Compound; Space group; System; Method; Result
KH4ClF4; P2; -; r2SCAN+rVV10; "mass density 1.71 g cm⁻³; E_coh 3.31 eV atom⁻¹"
Eu1 H8 Tc1; C2/m, No. 12; -; r2SCAN; "mass density 5.09 g cm⁻³; energy above the convex hull of competing phases -4 meV/atom; E_coh 3.00 eV atom⁻¹"
Zn7Al; Fm-3m; -; r2SCAN; "mass density 6.87 g cm⁻³; E_coh 1.70 eV atom⁻¹; DOS at the Fermi level 0.294 per eV per atom"
CaCoRuAs2; I-4m2; -; r2SCAN; "mass density 6.57 g cm⁻³; energy above the convex hull of competing phases 52 meV/atom; E_coh 4.40 eV atom⁻¹; DOS at the Fermi level 0.41 per eV per atom"
Mo1 O8 V2; Pmmn, No. 59; -; r2SCAN+rVV10; "mass density 3.81 g cm⁻³; energy above the convex hull of competing phases 30 meV/atom; E_coh 5.84 eV atom⁻¹"
Ga1 Nb5 Sb2; I4/mcm, No. 140; -; r2SCAN; "mass density 8.84 g cm⁻³; energy above the convex hull of competing phases 9 meV/atom; E_coh 5.40 eV atom⁻¹; DOS at the Fermi level 0.45 per eV per atom"
B5 Si1 V3; Cmcm, No. 63; -; PBE; "mass density 5.05 g cm⁻³; energy above the convex hull of competing phases 14 meV/atom; E_coh 6.46 eV atom⁻¹; DOS at the Fermi level 0.39 per eV per atom"
Hf5Zr4C; P-3m1; -; r2SCAN; "mass density 9.99 g cm⁻³; E_coh 6.39 eV atom⁻¹; DOS at the Fermi level 0.99 per eV per atom"
B4 C1 O6 Ti1; F-43m, No. 216; -; r2SCAN; "mass density 3.37 g cm⁻³; E_coh 6.80 eV atom⁻¹"
C1 Cl1 Gd2; R-3m, No. 166; -; r2SCAN; "mass density 7.41 g cm⁻³; energy above the convex hull of competing phases -48 meV/atom; E_coh 5.52 eV atom⁻¹; DOS at the Fermi level 0.24 per eV per atom"
LaRh3In3; I4/mmm; -; r2SCAN; "mass density 9.19 g cm⁻³; E_coh 4.54 eV atom⁻¹; DOS at the Fermi level 0.46 per eV per atom"
Cu1 S3 Ta1; Pnma, No. 62; -; r2SCAN+D4; "mass density 5.52 g cm⁻³; energy above the convex hull of competing phases 46 meV/atom"
Cs2 Te3 Zr1; C2/m, No. 12; no spin; PBE; "mass density 3.96 g cm⁻³; E_coh 3.51 eV atom⁻¹"
K2 Pd1 Po2; Immm, No. 71; -; r2SCAN; "mass density 5.70 g cm⁻³; energy above the convex hull of competing phases -11 meV/atom; E_coh 2.81 eV atom⁻¹"
Hg2 Nb1 Pd3 Se6; P-3m1, No. 164; -; r2SCAN; "mass density 8.04 g cm⁻³; energy above the convex hull of competing phases 82 meV/atom; E_coh 3.35 eV atom⁻¹; DOS at the Fermi level 0.41 per eV per atom"
F6 Fe1 Mg1 Na1; R3, No. 146; -; r2SCAN+U; "mass density 3.20 g cm⁻³; energy above the convex hull of competing phases 23 meV/atom"
Gd3 Hg2 Na3 O8; C2/m, No. 12; -; r2SCAN; "mass density 7.29 g cm⁻³; energy above the convex hull of competing phases 18 meV/atom; E_coh 4.76 eV atom⁻¹"
F4 Mn1; P-1, No. 2; -; r2SCAN+U; "mass density 3.73 g cm⁻³; energy above the convex hull of competing phases 50 meV/atom"
H3 Rh1 Y1; Cmcm, No. 63; -; PBEsol; "mass density 6.64 g cm⁻³; DOS at the Fermi level 0.11 per eV per atom"
cubic MgZrF₆; -; -; r2SCAN; "mass density 3.01 g cm⁻³; energy above the convex hull of competing phases -2 meV/atom; E_coh 5.54 eV atom⁻¹"
InClF2; P42/mnm; -; r2SCAN+rVV10; "mass density 4.53 g cm⁻³; energy above the convex hull of competing phases 5 meV/atom; E_coh 3.80 eV atom⁻¹"
F4 N1 Re1; I4, No. 79; -; r2SCAN+rVV10; "mass density 5.72 g cm⁻³; energy above the convex hull of competing phases -2 meV/atom; E_coh 4.58 eV atom⁻¹"
monoclinic Li₃InCl₆; C2/m, No. 12; -; r2SCAN+rVV10; "mass density 2.82 g cm⁻³; energy above the convex hull of competing phases 21 meV/atom; E_coh 3.38 eV atom⁻¹"
Ni5 Sr1; P-3, No. 147; -; r2SCAN; "mass density 5.96 g cm⁻³; energy above the convex hull of competing phases 63 meV/atom; E_coh 4.13 eV atom⁻¹; DOS at the Fermi level 0.90 per eV per atom"
In1 Pt2 Y1; P6₃/mmc, No. 194; -; r2SCAN; "mass density 12.22 g cm⁻³; energy above the convex hull of competing phases -42 meV/atom; E_coh 5.54 eV atom⁻¹; DOS at the Fermi level 0.56 per eV per atom"
Er1 Pd1 Pt2; P4/mmm, No. 123; -; PBE; "mass density 16.00 g cm⁻³; energy above the convex hull of competing phases -4 meV/atom; DOS at the Fermi level 0.75 per eV per atom"
ZrTiGa; P4/nmm; -; r2SCAN; "mass density 6.18 g cm⁻³; energy above the convex hull of competing phases -10 meV/atom; E_coh 4.94 eV atom⁻¹; DOS at the Fermi level 0.66 per eV per atom"
Ni13 Sn3 Te2; I4/mmm, No. 139; -; r2SCAN; "mass density 9.58 g cm⁻³; E_coh 4.24 eV atom⁻¹; DOS at the Fermi level 0.467 per eV per atom"
As1 K1 Sn1; P6₃mc, No. 186; -; optB86b-vdW; "mass density 4.07 g cm⁻³; energy above the convex hull of competing phases 22 meV/atom"
Ca2 La1 P2; I4mm, No. 107; -; r2SCAN; "mass density 3.02 g cm⁻³; energy above the convex hull of competing phases 130 meV/atom; E_coh 4.25 eV atom⁻¹; DOS at the Fermi level 0.15 per eV per atom"
Ti7Sb; Im-3m; -; PBE; "mass density 5.39 g cm⁻³; energy above the convex hull of competing phases 95 meV/atom; E_coh 5.05 eV atom⁻¹; DOS at the Fermi level 1.97 per eV per atom"
LiBeBO3; P1; -; r2SCAN; "mass density 2.63 g cm⁻³; energy above the convex hull of competing phases 57 meV/atom; E_coh 5.99 eV atom⁻¹"